DFT results

Q: What does r²SCAN give for Ba2PdPt3Sb4 (P-4m2)?
A: The bare conduction-electron plasma energy E$_{p}$ is 4.11 eV, the smallest principal value of unscreened ħω_p is 2.42 eV, the lowest plasmon energy is 12.12 eV, the quasi-static Q$_{LSPR}$ (−ε$_{1}$/ε$_{2}$) at 633 nm is 0.26, the fraction of incident sunlight absorbed by an opaque specimen is 45 % and the light transmittance τ$_{v}$ of a 10 nm layer is 44 %.